Simulation summary

Crystal	Symmetry	Case	Functional	Result	expt.
ScZrNi2	P4/mmm	-	DFT-PBEsol	C13 97.91 GPa; C33 188.7 GPa; C44 44.11 GPa; direction-averaged ωp 5.490 eV; unscreened plasma energy in the basal plane 5.499 eV; c-axis Drude plasma frequency 5.472 eV	-
TlIrS2	P63/mmc	on the lattice of CsIrS2	hybrid DFT (HSE06)	C13 24.73 GPa; C33 60.93 GPa; C44 8.13 GPa; Poisson's ratio from the Hill-averaged bulk and shear moduli 0.306; speed of sound (longitudinal, polycrystalline) 3.099 km s⁻¹; aggregate shear-wave velocity VS 1.640 km s⁻¹	-
CdMg3STe3	R3m	-	DFT-PBEsol	C13 28.49 GPa; C33 62.16 GPa; C44 11.59 GPa; Poisson's ratio from the Hill-averaged bulk and shear moduli 0.355; speed of sound (longitudinal, polycrystalline) 3.815 km s⁻¹; aggregate shear-wave velocity VS 1.807 km s⁻¹	-
CoNi3	P4/nmm	-	DFT-PBEsol	C13 190.6 GPa; C33 322.3 GPa; C44 157.5 GPa; maximum spin magnetic moment on a single atom 1.666 μ_B; Poisson's ratio from the Hill-averaged bulk and shear moduli 0.294; speed of sound (longitudinal, polycrystalline) 6.394 km s⁻¹	CoNi3 (Fm-3m): ordered moment 1.9 μB (for Co, neutron diffraction)
Y2ScAlS6	R3	-	DFT-PBEsol	C13 54.12 GPa; C33 93.65 GPa; C44 33.57 GPa; Poisson's ratio from the Hill-averaged bulk and shear moduli 0.334; speed of sound (longitudinal, polycrystalline) 5.797 km s⁻¹; aggregate shear-wave velocity VS 2.891 km s⁻¹	-
SrCu2S2	I4/mmm	-	DFT (r2SCAN)	C13 50.58 GPa; C33 134.4 GPa; C44 18.35 GPa; Poisson's ratio from the Hill-averaged bulk and shear moduli 0.333; speed of sound (longitudinal, polycrystalline) 4.734 km s⁻¹; aggregate shear-wave velocity VS 2.366 km s⁻¹	-
Ag3Cu	I4/mmm	-	hybrid DFT (HSE06)	C13 83.23 GPa; C33 115.5 GPa; C44 43.50 GPa; Poisson's ratio from the Hill-averaged bulk and shear moduli 0.374	-
SnGe2SiTe8	P-4	-	DFT-PBEsol	C13 16.86 GPa; C33 28.49 GPa; C44 5.16 GPa; Poisson's ratio from the Hill-averaged bulk and shear moduli 0.325; speed of sound (longitudinal, polycrystalline) 2.016 km s⁻¹; aggregate shear-wave velocity VS 1.027 km s⁻¹	-
In2Al5As5Sb2	R3m	-	DFT-PBEsol	C13 33.35 GPa; C33 118.7 GPa; C44 27.39 GPa; Poisson's ratio from the Hill-averaged bulk and shear moduli 0.278; Vickers hardness (empirical model) 4.774 GPa; speed of sound (longitudinal, polycrystalline) 4.795 km s⁻¹	-
RuNi8	I4/mmm	-	DFT (r2SCAN)	C13 173.1 GPa; C33 307.8 GPa; C44 146.0 GPa; maximum spin magnetic moment on a single atom 1.608 μ_B; Poisson's ratio from the Hill-averaged bulk and shear moduli 0.291; speed of sound (longitudinal, polycrystalline) 6.152 km s⁻¹	-
RbGaTe2	I4/mcm	-	DFT-PBEsol	C13 7.86 GPa; C33 56.85 GPa; C44 9.71 GPa; Poisson's ratio from the Hill-averaged bulk and shear moduli 0.256; speed of sound (longitudinal, polycrystalline) 2.579 km s⁻¹; aggregate shear-wave velocity VS 1.476 km s⁻¹	-
AgAlSiSe4	I-4	-	DFT-PBEsol	C13 32.54 GPa; C33 56.06 GPa; C44 29.63 GPa; Poisson's ratio from the Hill-averaged bulk and shear moduli 0.270; speed of sound (longitudinal, polycrystalline) 3.715 km s⁻¹; aggregate shear-wave velocity VS 2.085 km s⁻¹	-